{"formula": "K3Sb2(NO3)2F7", "sg": "C2/m", "xc": "r2SCAN", "electron effective mass mn* (density of states) [mₑ]": 10, "effective density of states in the conduction band at 300 K [cm^-3]": 8.5e+20, "E_CB2 − E_CB1 [eV]": 0.59, "hole mass [mₑ]": 20, "hole DOS mass mdh [mₑ]": 13, "effective density of states at the valence band edge at 300 K [cm^-3]": 1.2e+21}
{"formula": "3R-MoTe2", "sg": "R3m", "xc": "r2SCAN+rVV10", "effective hole mass parallel to the ab plane [mₑ]": 1.3, "c-axis hole effective mass [mₑ]": 1.9}
{"formula": "Al4Fe3Re2", "sg": "C2/m", "xc": "r2SCAN", "net spin moment [Bohr magnetons per atom]": 0.30}
{"formula": "NpLiCsSe3", "sg": "Cmcm", "xc": "r2SCAN+rVV10", "cesium 5p occupation number per atom": 6.0, "normalized first moment of the occupied Cs 5p projected density of states about the VBM [eV]": -7.85, "neptunium 6d occupation number per atom": 2.3, "neptunium 5f occupation number per atom": 3.9, "normalized first moment of the occupied Np 5f projected density of states about the VBM [eV]": -0.80, "selenium 4p occupation number per atom": 4.7}
{"formula": "MoW2", "sg": "Fmmm", "xc": "r2SCAN", "W–Mo nearest-neighbor distance [Å]": 2.74}
{"formula": "α-AlCuCl4", "xc": "r2SCAN", "remark": "signs depend on the cell's orientation", "r63^el [pm/V]": 0.52, "r41^el [pm/V]": 0.50}
{"formula": "CdH4P2O4", "sg": "C2/c", "xc": "r2SCAN+rVV10 and r2SCAN", "Frohlich constant for electrons": 5.50, "Fröhlich electron-phonon coupling parameter for holes": 6.58, "effective LO phonon energy ħω_LO [meV]": 41}
{"formula": "HfTiB3", "sg": "Cmcm", "xc": "r2SCAN", "Hf-5d N(EF) per eV per Hf atom": 0.91, "Ti-3d N(EF) per eV per Ti atom": 0.44, "B-2p N(EF) per eV per B atom": 0.096}